Formula; Symmetry; Method; ΔE(VB1–VB2) [eV]
CaS3O10; P2_1/c, No. 14; DFT (r2SCAN); 0.00
PbLa3O6; R-3, No. 148; DFT (r2SCAN); 0.75